| formula | space group | method | result | observed |
|---|---|---|---|---|
| Si3C5 | P-43m | DFT-PBEsol | mean linear thermal expansion coefficient at 300 K 2.540 10⁻⁶/K; mean Grüneisen parameter at 300 K 0.827; heat capacity at constant pressure at 300 K 101.44 J/(mol K); entropy at 298.15 K 58.656 J/(mol K) | - |
| SrCd2Sb2 | P-3m1 | PET-OMAD-S (machine-learned potential) | lowest optical phonon at the zone centre (negative if imaginary) 42.46 cm⁻¹; mean linear thermal expansion coefficient at 300 K 17.13 10⁻⁶/K; mean Grüneisen parameter at 300 K 1.517; heat capacity at constant pressure at 300 K 125.05 J/(mol K); entropy at 298.15 K 242.35 J/(mol K) | - |
| HfAlB4 | Pmmm | PET-OMAD-S (machine-learned potential) | mean linear thermal expansion coefficient at 300 K 7.412 10⁻⁶/K; mean Grüneisen parameter at 300 K 1.625; heat capacity at constant pressure at 300 K 98.34 J/(mol K); entropy at 298.15 K 83.82 J/(mol K) | - |
| GdOF | Pnma | a learned potential, harmonic, on a structure that the potential relaxed and DFT didn't | ratio of the lowest phonon gap's upper edge to its lower (1 if there is no gap) by a learned potential 1.03; zero-point energy by a learned potential 50.7 meV per atom; vibrational entropy at 298 K by a learned potential 74.7 J/(mol K) | - |
| LiMgPdAl | F-43m | PBEsol, harmonic | ratio of the lowest phonon gap's upper edge to its lower (1 if there is no gap) by PBEsol 1.32; zero-point energy by PBEsol 43.5 meV per atom; vibrational entropy at 298 K by PBEsol 106.8 J/(mol K) | - |
| fluorite cadmium fluoride (CdF2) | - | PET-OMAD-S (machine-learned potential) | lowest optical phonon at the zone centre (negative if imaginary) 217.8 cm⁻¹; mean linear thermal expansion coefficient at 300 K 18.88 10⁻⁶/K; mean Grüneisen parameter at 300 K 2.104; heat capacity at constant pressure at 300 K 69.96 J/(mol K); entropy at 298.15 K 85.59 J/(mol K) | linear thermal expansion coefficient = 21 10⁻⁶/K (fluorite, 298 K), Grüneisen parameter = 2.447 (fluorite, 295 K), heat capacity = 66.99 J/(mol K) (fluorite, 295 K), standard entropy = 77.4 J/(mol K) (single crystal, 298 K) |
| LaPd3Be2 | P6/mmm | a learned potential, harmonic, at constant volume, on a structure that the potential relaxed and DFT didn't | harmonic heat capacity at 298 K by a learned potential 132.0 J/(mol K) | - |
| B2PN | Cm | DFT-PBEsol | mean linear thermal expansion coefficient at 300 K 3.419 10⁻⁶/K; mean Grüneisen parameter at 300 K 0.931; heat capacity at constant pressure at 300 K 52.16 J/(mol K); entropy at 298.15 K 31.204 J/(mol K) | - |